DFT results

trigonal mercury selenide (HgSe) in P3221 / rSCAN / unit cell volume (6 atoms): 165.4 Å³ / volume per atom: 27.57 Å³
tetragonal TiHf2SiO8 in I-4m2 / DFT-PBE / unit cell volume: 279.7 Å³ / number of atoms in the cell: 24
Hg2SSe in R3m / DFT-r2SCAN / unit cell volume (hexagonal axes): 333.1 Å³ / number of atoms in the cell: 12
orthorhombic Al2GaAsSb2 in Imm2 / DFT-PBEsol / unit cell volume (Z = 2): 323.2 Å³
trigonal C5Si in P3m1 / DFT-PBEsol / unit cell volume (Z = 1): 43.11 Å³ / volume per atom: 7.186 Å³
Zr2FeIr3Si4 in P-4m2 / DFT-r2SCAN / unit cell volume: 154.2 Å³ / number of atoms in the cell: 10
orthorhombic lanthanum pentaphosphate / DFT-r2SCAN / unit cell volume (80 atoms): 1073 Å³ / volume per atom: 13.41 Å³
rhombohedral PdBeF6 in R-3 / DFT-PBE / unit cell volume (hexagonal axes): 255.5 Å³ / number of formula units Z: 3
rock-salt SrTe in Fm-3m / DFT-r2SCAN / unit cell volume: 301.6 Å³ / number of atoms in the cell: 8 / volume per atom: 37.70 Å³
cubic silver oxide / DFT-PBEsol / unit cell volume (6 atoms): 104.3 Å³ / volume per atom: 17.38 Å³
rhombohedral HfBi2CaO6 in R3 / DFT-r2SCAN / unit cell volume (hexagonal axes): 449.1 Å³ / number of formula units Z: 3
B2 OsTi in Pm-3m / DFT-PBEsol / unit cell volume (Z = 1): 28.68 Å³ / volume per atom: 14.34 Å³
tetragonal Pd9Mn2Nb in P4/mmm / DFT-r2SCAN / unit cell volume: 180.5 Å³ / number of formula units Z: 1
orthorhombic Pb2Al2Ba3 in Immm / DFT-PBEsol / unit cell volume: 498.9 Å³ / number of formula units Z: 2
tetragonal Al3CoRu2 in P4/mmm / MS-PBEl / unit cell volume: 76.58 Å³ / number of atoms in the cell: 6
rhombohedral TaScBa2S6 in R-3m / DFT-r2SCAN / unit cell volume (hexagonal axes): 1474 Å³ / number of atoms in the cell: 60
tetragonal BiAu2Ca5 in I4/mcm / DFT-r2SCAN / unit cell volume (Z = 4): 945.3 Å³ / volume per atom: 29.54 Å³
Sc2Mg7N in P-3m1 / DFT-r2SCAN / unit cell volume: 207.6 Å³ / number of atoms in the cell: 10 / volume per atom: 20.76 Å³
monoclinic Al8AsP3Sb4 in C2 / DFT-PBEsol / unit cell volume (32 atoms): 793.6 Å³
tetragonal zinc cyanamide (ZnCN2) in I-42d / DFT-HSE06 / unit cell volume (32 atoms): 429.8 Å³
tetragonal Cu2BeGeSe4 in I-42m / DFT-PBEsol / unit cell volume (Z = 2): 319.2 Å³
tetragonal In5P3As2 in I-4m2 / DFT-PBE / unit cell volume: 562.4 Å³ / number of formula units Z: 2
zinc-blende aluminum arsenide / PBEsol+D3(BJ)-ATM / unit cell volume: 178.4 Å³ / number of atoms in the cell: 8
beta-molybdenum diboride in R-3m / DFT-PBEsol / unit cell volume (hexagonal axes): 162.1 Å³ / number of atoms in the cell: 18